First-principles data

* BaMnWO6 (space group P312): r2SCAN+U bulk over shear modulus 2.37, longitudinal sound speed 5.16 km/s, transverse sound speed 2.68 km/s, mean sound speed 3.00 km/s, Debye temperature 366 K, minimum lattice thermal conductivity 0.99 W/(m K)
* Mg0.25Ni0.75PdF6 (space group R-3), configurationally random alloy: r2SCAN+U volume 12 Å³ per atom
* CuCoAs (space group P4/nmm): LDA (remark: doubtful: it includes the strain energy of another functional's geometry) energy of formation -0.1 eV per atom
* iron oxyfluoride (FeOF) (space group P42/m), at 600 K: r2SCAN+U lattice thermal conductivity 4.0 W/(m K), isotopically pure lattice thermal conductivity 4.0 W/(m K), lattice thermal conductivity in 100 nm grains 3.5 W/(m K), lattice thermal diffusivity 1.1 mm²/s, isochoric heat capacity 3.56 MJ/(m³ K), heat capacity weighted anharmonic linewidth percent of frequency 4.8
* CsSbS2 (space group P21/c), on the r2SCAN+rVV10 structure: HSE06 with spin-orbit coupling calculated band gap 2.6 eV
* orthorhombic vanadium pentoxide (space group Pmmn): r2SCAN+rVV10 elastic constant (C44) 42.4 GPa, elastic constant (C55) 35.3 GPa, elastic constant (C66) 45.3 GPa
* GaTiAs (space group P4/nmm): mBEEF density of states within about 0.2 eV of the Fermi level 0.648 states/eV per atom
* LaAu6Al3 (space group P1): r2SCAN plasma frequency 3.91 eV, rms Fermi velocity 6.17 ×10⁵ m/s, resistivity times mean free path 21.1 ×10⁻¹⁶ Ω m², lowest plasma frequency 3.24 eV, highest plasma frequency 4.41 eV, resistivity times mean free path along best axis 16.4 ×10⁻¹⁶ Ω m²